We ran r²SCAN on BaGaHSn (space group P3m1, No. 156) and found that its unit cell volume is 96.94 Å³ and its number of formula units Z is 1.
We ran MACE-MPA-0+D3(BJ) (machine-learned potential) on SSe3Si2 (space group C2/m, No. 12) and found that its unit cell volume is 654.0 Å³ and its number of formula units Z is 4.
When Pb2Pt9Ta (space group P-3m1, No. 164) is calculated with revTPSS, the unit cell volume (Z = 1) is 196.3 Å³.
We ran PBEsol on AsGa4NP2 (space group Ima2, No. 46) and found that its unit cell volume (Z = 4) is 581.8 Å³.
When Hf3Si3N8 (space group Imm2) is calculated with PBEsol, the unit cell volume is 311.5 Å³, the number of atoms in the cell is 28 and the volume per atom is 11.12 Å³.
When InMg2Y3 (space group P-3m1, No. 164) is calculated with PET-MAD-S 1.6 (machine-learned potential), the unit cell volume (6 atoms) is 162.6 Å³.
When CuFePdPt (space group F222, No. 22) is calculated with r2SCAN+rVV10, the unit cell volume is 214.8 Å³ and the number of atoms in the cell is 16.
When Ba3CaFe2O12Sr2 (space group P-4, No. 81) is calculated with PET-OMat-S (machine-learned potential), the unit cell volume (20 atoms) is 301.2 Å³ and the volume per atom is 15.06 Å³.
When KMoSe2 (space group Cmmm, No. 65) is calculated with r²SCAN, the unit cell volume is 433.3 Å³ and the number of atoms in the cell is 16.
We ran r²SCAN on CrPt5 (space group P4/mmm, No. 123) (remark: doubtful) and found that its unit cell volume is 90.28 Å³, its number of formula units Z is 1 and its volume per atom is 15.05 Å³.
We ran HSE06 on Na2CuSbS4 (space group I-42m) and found that its unit cell volume (16 atoms) is 395.5 Å³.
When Al3NiRu2 (space group P4/mmm, No. 123) is calculated with r²SCAN, the unit cell volume is 76.92 Å³ and the number of formula units Z is 1.
We ran r²SCAN on AlAu (space group P6_3/mcm, No. 193) and found that its unit cell volume (12 atoms) is 225.3 Å³ and its volume per atom is 18.77 Å³.
We ran rigid-ion Morse (force field) on MgO3Zn2 (space group Pmn2_1, No. 31) and found that its unit cell volume is 141.7 Å³, its number of atoms in the cell is 12 and its volume per atom is 11.81 Å³.
We ran HSE06 on Br2INa (space group P6_3/mmc, No. 194) and found that its unit cell volume is 308.9 Å³ and its number of atoms in the cell is 8.
We ran PBE on AgAlMo2O8 (space group P2, No. 3) and found that its unit cell volume is 137.7 Å³ and its number of formula units Z is 1.
When Ga2Ni7O10 (space group P-3m1, No. 164) is calculated with r2SCAN+U, the unit cell volume is 188.1 Å³, the number of formula units Z is 1 and the volume per atom is 9.900 Å³.
When Ge2Ni5Y (space group Immm, No. 71) is calculated with r²SCAN, the unit cell volume is 220.5 Å³ and the number of formula units Z is 2.
We ran PBE on beta-pentalithium aluminate and found that its unit cell volume (20 atoms) is 190.2 Å³ and its volume per atom is 9.510 Å³.
When zirconium germanate (space group Pmma, No. 51) is calculated with PBEsol, the unit cell volume (Z = 2) is 149.2 Å³ and the volume per atom is 12.43 Å³.
We ran MACE-MPA-0 (machine-learned potential) on BaCu2GeS4 (space group P3_121, No. 152) and found that its unit cell volume (Z = 3) is 534.4 Å³.
When CdSe3Sn3Te3Zn2 (space group P31m, No. 157) is calculated with PBEsol, the unit cell volume (12 atoms) is 344.7 Å³ and the volume per atom is 28.73 Å³.
When LaAlTa2S8 (space group Cm) is calculated with r2SCAN+rVV10, the unit cell volume is 562.1 Å³, the number of formula units Z is 2 and the volume per atom is 23.42 Å³.
When C14H24Ge2 (space group C2/m, No. 12) is calculated with PET-MAD-S 1.6+D3(BJ) (machine-learned potential), the unit cell volume is 784.6 Å³, the number of formula units Z is 2 and the volume per atom is 9.807 Å³.
When Ba2HfO4 (space group I4/mmm) is calculated with r²SCAN, the unit cell volume (14 atoms) is 233.9 Å³ and the volume per atom is 16.71 Å³.
When L12 AgAu3 is calculated with LDA, the unit cell volume is 66.44 Å³, the number of atoms in the cell is 4 and the volume per atom is 16.61 Å³.
We ran r²SCAN on Nb3O8Zr (space group Cmmm, No. 65) and found that its unit cell volume (Z = 2) is 250.5 Å³.
When Cl2FRb (space group P4/mmm, No. 123) is calculated with PBEsol, the unit cell volume (Z = 1) is 106.1 Å³ and the volume per atom is 26.52 Å³.
We ran PBEsol on CoNi2Pd3 (space group R32) and found that its unit cell volume (hexagonal axes, Z = 3) is 229.9 Å³.
When MgAu5 (space group Cmmm) is calculated with r²SCAN, the unit cell volume (12 atoms) is 208.6 Å³.
When YInBr6 (space group C2) is calculated with LDA, the unit cell volume is 487.6 Å³, the number of formula units Z is 2 and the volume per atom is 30.47 Å³.
We ran PBEsol on LaNaO6Sn2 (space group P4/mmm, No. 123) and found that its unit cell volume is 131.8 Å³ and its number of formula units Z is 1.